First-principles data

DFT-r2SCAN predicts that KZn2Ge2 (I4/mmm, no. 139) has a N(E_F) of 0.23 per eV per atom.

DFT-r2SCAN gives HfNiPd (Amm2) a Bader volume averaged over Hf sites of 13.0 Å^3, a Bader volume averaged over Ni sites of 14.6 Å^3 and a Bader volume averaged over Pd sites of 18.5 Å^3.

DFT-r2SCAN gives Ba2Au2In (Cmmm, no. 65) a hyperbolic bandwidth of 0.00 eV and an absorptive part ε_2 of the interband dielectric function averaged from 800 to 2500 nm of 24.

DFT-HSE06 gives Si substituting for C (next to 3 Ti and 3 V) in Ti5V3C2N2 (Cm) (1 in 4) (remark: doubtful: it includes the strain energy of another functional's geometry) a ΔE_sub of 3.08 eV.